YAgNpS4 (yttrium silver neptunium sulfide) (space group Imma, orthorhombic) was studied in r2SCAN+rVV10, where its volume equals 25.1 Å³ per atom.
Pt8PdAu3 intermetallic (space group C2/m, monoclinic) was studied in DFT (r2SCAN), where its volume equals 15.8 Å³ per atom.